Simulation summary

According to DFT-PBE, LaFe₂CoSi₂ [P6/mmm] has a unit cell volume of 264.2 Å³ and a number of formula units Z of 3.
According to DFT-r2SCAN, NbMoN₂ [P-6m2] has a unit cell volume (8 atoms) of 83.26 Å³.
At the r2SCAN+rVV10 level, RbAu4In2 [I4/mcm] shows a unit cell volume (Z = 4) of 647.6 Å³.
According to DFT-r2SCAN, CaAl₂O₄ [P2₁/m] has a unit cell volume of 144.2 Å³, a number of formula units Z of 2 and a volume per atom of 10.30 Å³.
According to DFT-PBE, AuMnSb [I-4m2] has a unit cell volume of 133.3 Å³, a number of formula units Z of 2 and a volume per atom of 22.22 Å³.
At the PET-OMat-S (machine-learned potential) level, zinc blende InP [F-43m] shows a unit cell volume (Z = 4) of 211.7 Å³.
At the DFT-r2SCAN level, AgPd2SnSe4 [R-3m] shows a unit cell volume (hexagonal axes) of 491.5 Å³, a number of formula units Z of 3 and a volume per atom of 20.48 Å³.
According to r2SCAN+U, Ga2CrMoO6 [C2/c] has a unit cell volume of 450.4 Å³ and a number of formula units Z of 4.
According to HSEsol, Nb4AlC2 [R-3m] has a unit cell volume (hexagonal axes) of 296.1 Å³ and a number of formula units Z of 3.
At the DFT-r2SCAN level, In₈SiO₁₄ [Pmc2₁] shows a unit cell volume of 693.2 Å³ and a number of formula units Z of 2.
At the AM05 level, Ti₃Mo₃C₄Si₂ [P3m1] shows a unit cell volume of 140.2 Å³ and a number of atoms in the cell of 12.
According to DFT-PBEsol, Li₅InO₄ [P2/m] has a unit cell volume (10 atoms) of 91.61 Å³ and a volume per atom of 9.161 Å³.
At the PET-OMat-S (machine-learned potential) level, Pd₄CuIn₅ [P3m1] shows a unit cell volume of 191.1 Å³ and a number of atoms in the cell of 10.
According to rSCAN, β-Co has a unit cell volume (4 atoms) of 43.35 Å³.
At the DFT-PBE level, wurtzite CdS [P6₃mc] shows a unit cell volume (4 atoms) of 104.7 Å³.
According to DFT-PBEsol, Co2PdNi2 [R-3m] has a unit cell volume (hexagonal axes) of 170.9 Å³, a number of formula units Z of 3 and a volume per atom of 11.39 Å³.